Calculated properties

Formula, Space group, System, Method, Remark, Result
zinc-blende GeSi, F-43m, "Mg on Si's site, in the growth that favours it most", r2SCAN with HSE06 band edges, -, E_form at the VBM (q = 0) 2.61 eV; E_form at the VBM (q = -1) 2.85 eV; E_form at the VBM (q = -2) 3.42 eV
orthorhombic Cd2 Ge1 P4, Pnma, "arsenic at the phosphorus position (As_P), site 4c at 0.1 0.25 0.96, in the growth that favours it most", r2SCAN with HSE06 band edges, -, E_form at the VBM (q = 0) -0.01 eV
chalcopyrite CuBSe2, I-42d, "Br on Se's site, in the growth that favours it most", r2SCAN with HSE06 band edges, -, E_form at the VBM (q = +1) 1.28 eV; E_form at the VBM (q = 0) 2.48 eV; E_form at the VBM (q = -1) 4.29 eV
celsian-type BaAl2Ge2O8, -, "interstitial hydrogen (H_i), in the growth that favours it most", r2SCAN with HSE06 band edges, -, E_form at the VBM (q = +1) -2.33 eV; E_form at the VBM (q = 0) 2.48 eV; E_form at the VBM (q = -1) 6.19 eV
monoclinic Ba5 O6 Sr1, C2/m, "strontium self-interstitial (Sr_i), in the growth that favours it most", r2SCAN with HSE06 band edges, further charges may be stable, E_form at the VBM (q = 0) 4.88 eV
tetragonal Al1 In1 Sb2, P-4m2, "tin at the indium position (Sn_In), in the growth that favours it most", r2SCAN+rVV10 with HSE06 band edges, further charges may be stable, E_form at the VBM (q = +1) -0.25 eV; E_form at the VBM (q = -1) 2.19 eV
RbTiO(PO4), Pna21, "O vacancy, site 4a at 0.22 0.55 0.68, in the growth that favours it most", r2SCAN with HSE06 band edges, further charges may be stable, E_form at the VBM (q = +2) -6.06 eV; E_form at the VBM (q = +1) -2.45 eV
orthorhombic Ge3 O8 Sn1, Immm, "germanium self-interstitial (Ge_i), in the growth that favours it most", r2SCAN with HSE06 band edges, further charges may be stable, E_form at the VBM (q = +4) -6.03 eV